Simulation summary

beta-brass (ZnCu), +2% (111) biaxial strain, out-of-plane dimension fixed
functional: PBE
N(E) within ~0.2 eV of EF: 0.249 states/eV per atom
avg. Fermi velocity vF: 12.87 10⁵ m/s

triclinic MnVO5P in P-1, No. 2
functional: r2SCAN+U
maximum local magnetic moment: 4.03 μB
Js: 0.00 T
energy advantage of parallel spin alignment over the best alternative arrangement: -3 meV per magnetic atom

cubic BiK3
functional: PBE
electron effective mass m*: 0.05 m₀

rhombohedral SnSe2 in R-3m, No. 166
functional: HSE06
calculated lowest direct bandgap: 1.24 eV
experiment: SnSe2 (CdI2 type, P-3m1): smallest direct gap 1.62 eV (single crystal, 300 K, forbidden direct transitions, optical absorption edge)